Simulation summary

At the r2SCAN meta-GGA level, CdHgTe2 (Pmc21) shows a cell volume V of 283.3 Å³ and a number of atoms in the cell of 8.